[r2SCAN] ScAsTe in P4/nmm, No. 129: unit cell volume = 134.5 Å³, number of formula units Z = 2, volume per atom = 22.42 Å³
[r2SCAN+rVV10] Zr₂PSe₂ in R3̄m, No. 166: unit cell volume (hexagonal axes) = 336.0 Å³, number of formula units Z = 3